Task: estimate the r2SCAN+U shifted to the HSE06 gap result for inverse trirutile MoCr₂O₆.
Answer: calculated onset above band gap 0.25 eV, onset of direct absorption at 10 per μm 2.59 eV, direct absorption at 589 nm 0.00 per μm and efficiency of an ideal solar cell 0.5 μm thick by direct absorption 12.3 %

Task: estimate the r2SCAN with spin–orbit coupling result for electrons in Li4TaNb3O12 (R3).
Answer: Seebeck coefficient at 300 K (doping 1e+18 per cm³) -719 μV/K, Seebeck coefficient at 300 K (doping 1e+19 per cm³) -520 μV/K, Seebeck coefficient at 300 K (doping 1e+20 per cm³) -324 μV/K and Seebeck coefficient at 300 K (doping 1e+21 per cm³) -146 μV/K

Task: estimate the HSE06 with spin–orbit coupling result for CB electrons in tetragonal In₂CuAgTe₄ (I4̄2m, no. 121).
Answer: Seebeck coefficient at 900 K (doping 1e+18 per cm³) -324 μV/K, Seebeck coefficient at 900 K (doping 1e+19 per cm³) -258 μV/K and Seebeck coefficient at 900 K (doping 1e+20 per cm³) -135 μV/K

Q: What does r2SCAN+D3(BJ) give for monoclinic ReVSe₃Te (Pm, no. 6) (-2% biaxial strain in the (001) plane)?
A: The lattice constant a is 5.858 Å, the lattice constant b is 3.218 Å, the lattice constant c is 6.705 Å, the density is 7.905 g/cm³, the mean distance to the nearest neighbour is 2.501 Å and the shortest distance from Se to its first shell of neighbours is 2.427 Å.

Task: estimate the HSE06 result for monoclinic PuCuKBr₅ (C2/c, no. 15).
Answer: calculated band gap 2.69 eV

Q: What does r2SCAN+rVV10 give for Sb₂Te(0001)/PdCoO₂(0001)?
A: The work of separation is 2.63 J/m², the shortest distance across is 2.46 Å and the contact potential is -0.21 eV.

Task: estimate the LDA result for trigonal Ge₃Si₂C (P3m1, no. 156).
Answer: density of states within about 0.2 eV of the Fermi level 0.090 states/eV per atom

Task: estimate the r²SCAN result for rhombohedral InCu₅Ca (R3̄m, no. 166).
Answer: interband ε2 (0.5 eV) 129, interband ε2 (0.75 eV) 78, interband ε2 (1 eV) 49, interband ε2 (1.25 eV) 30, interband ε2 (1.5 eV) 22 and interband ε2 (2 eV) 10

Task: estimate the r²SCAN result for Ti3RhC (Imma).
Answer: absorption of a small sphere in water (400 to 700 nm) 11 μm²/μm³ and absorption of a small sphere in water (700 to 1350 nm) 5.4 μm²/μm³

Task: estimate the r²SCAN result for YSi (P21/m).
Answer: volume 21.7 Å³ per atom

Q: What does HSE06 give for orthorhombic MoGa₂MnO₈ (Cmmm, no. 65)?
A: The calculated band gap is 1.85 eV.

Task: estimate the GGA-PBEsol result for Sc4CdCu2Zn (R-3m) (-1.5% biaxial strain in the (0001) plane).
Answer: density of states within about 0.2 eV of the Fermi level 0.882 states/eV per atom, energy relative to the unstrained cell 4.724 meV/atom and mean in-plane stress, positive in tension -2.845 GPa